r2SCAN gives NiCuSb2 (P-3m1) a density ρ of 8.31 g/cm^3, an energy relative to competing phases of 14 meV/atom, a cohesive energy of 3.54 eV per atom and a DOS at the Fermi level of 0.35 per eV per atom.

r2SCAN predicts that CoPd2 (Immm) has a density ρ of 10.85 g/cm^3, an energy relative to competing phases of 32 meV/atom, a cohesive energy of 4.30 eV per atom and a DOS at the Fermi level of 0.61 per eV per atom.

r2SCAN gives Ba₂LaO₆Pu (P2₁/c) a density ρ of 7.19 g/cm^3, an energy relative to competing phases of -49 meV/atom and a cohesive energy of 6.13 eV per atom.

r2SCAN predicts that Ba₂P₂Zn (Ibam) has a density ρ of 4.65 g/cm^3, an energy relative to competing phases of -53 meV/atom and a cohesive energy of 3.57 eV per atom.

r2SCAN predicts that lithium thulium oxide (I4₁/amd) has a density ρ of 7.19 g/cm^3 and an energy relative to competing phases of 9 meV/atom.

PBE gives Be₃NiTiV (R3m) a density ρ of 4.71 g/cm^3, an energy relative to competing phases of 16 meV/atom, a cohesive energy of 4.70 eV per atom and a DOS at the Fermi level of 0.62 per eV per atom.

r2SCAN gives Cs₂PtSn (Cmcm) (spin polarization neglected) a density ρ of 5.41 g/cm^3, a cohesive energy of 2.83 eV per atom and a DOS at the Fermi level of 0.677 per eV per atom.

r²SCAN+U predicts that BaLa3Fe4O12 (R32) has a density ρ of 6.60 g/cm^3, an energy relative to competing phases of 15 meV/atom and a DOS at the Fermi level of 0.10 per eV per atom.